Calculated properties

Compound  Space group  Functional  Remark  Result
CsTmZnTe$_3$  Cmcm  BEEF-vdW  -  volume of the unit cell (Z = 4) 904.1 Å³
LaCuOTe  P4/nmm  PBEsol  -  volume of the unit cell 156.8 Å³; number of atoms in the cell 8; volume per atom 19.60 Å³
Ga3Al2As4Sb  R3m  TM  -  volume of the unit cell (hexagonal axes, 30 atoms) 710.1 Å³; volume per atom 23.67 Å³
Ag$_2$ClF$_2$  Fddd  r2SCAN  -  volume of the unit cell 674.4 Å³; number of atoms in the cell 40
NiAu  R$\bar{3}$m  PBEsol  -  volume of the unit cell (hexagonal axes, 6 atoms) 83.71 Å³
ScPdP  F$\bar{4}$3m  LDA  -  volume of the unit cell 202.9 Å³; number of formula units Z 4
Ca$_3$CdCl$_8$  R$\bar{3}$m  r2SCAN+rVV10  -  volume of the unit cell (hexagonal axes) 960.5 Å³; number of atoms in the cell 36
CsLi$_2$TaSi$_4$O$_{12}$  C2  r2SCAN  -  volume of the unit cell 505.2 Å³; number of formula units Z 2
CaNi$_2$F$_6$  P$\bar{3}$1m  r2SCAN+U  -  volume of the unit cell (Z = 1) 114.3 Å³
rhombohedral YOF  R-3m  r2SCAN  -  volume of the unit cell (hexagonal axes) 236.0 Å³; number of formula units Z 6
C$_4$H$_{24}$F$_{12}$N$_{12}$Zr$_2$  P$\bar{1}$  HSE06  doubtful: this method may have relaxed the cell to another structure than the given one  volume of the unit cell (Z = 1) 615.3 Å³
NbHfTaC$_3$  Imm2  r2SCAN  -  volume of the unit cell 138.7 Å³; number of formula units Z 2